Ta$_2$GeC in P6$_3$/mmc, no. 194; DFT (r2SCAN); cell volume 113.2 Å³; number of formula units Z 2
GeSn$_2$N$_4$ in Pm, no. 6; PET-OMAD-S (machine-learned potential); unit-cell volume (Z = 2) 206.2 Å³
NaAlSe$_2$ in P$\bar{3}$m1, no. 164; hybrid DFT (HSE06); conventional cell volume (Z = 1) 83.53 Å³
C$_{16}$H$_{13}$ClO$_2$ in P2$_1$, no. 4; r²SCAN+rVV10; unit-cell volume 621.4 Å³; number of atoms in the cell 64; volume per atom 9.710 Å³
Pt12Ge5 in I4/m; DFT (r2SCAN); volume of the conventional unit cell 530.4 Å³; number of atoms in the cell 34
In$_3$P$_2$As in I$\bar{4}$m2, no. 119; PET-OMat-S (machine-learned potential); volume of the unit cell (12 atoms) 329.8 Å³
Cu$_2$ZnSnS$_4$ in Fmm2, no. 42; PET-OMat-S (machine-learned potential); cell volume V 650.6 Å³; number of formula units Z 4
YBiO3 in P-3m1; DFT (PBEsol); unit-cell volume 142.5 Å³; number of formula units Z 2; volume per atom 14.25 Å³
TaNbAsBi in Pmm2, no. 25; PET-OMAD-S (machine-learned potential); conventional cell volume (8 atoms) 158.4 Å³
Mg$_2$YCu$_2$Ge$_2$ in R$\bar{3}$m, no. 166; DFT (PBEsol); volume of the conventional unit cell (hexagonal axes, Z = 3) 368.1 Å³
AgAuPbSn$_4$Bi in I$\bar{4}$, no. 82; DFT (PBEsol); conventional cell volume 420.0 Å³; number of atoms in the cell 16
wurtzite GaSb in P63mc; PET-OMat-S+D3(BJ) (machine-learned potential); cell volume V (4 atoms) 115.3 Å³
C$_{10}$H$_9$BrClNO$_2$ in P2$_1$, no. 4; rVV10; volume of the unit cell 502.6 Å³; number of atoms in the cell 48
In in P6$_3$/mmc, no. 194; DFT (PBEsol); volume of the conventional unit cell (4 atoms) 101.1 Å³
MgGa2O4 in P4122; DFT (r2SCAN); volume of the conventional unit cell (Z = 4) 283.4 Å³
Y$_4$Si$_5$Ge$_3$ in C2, no. 5; DFT (PBEsol); cell volume V (24 atoms) 470.6 Å³; volume per atom 19.61 Å³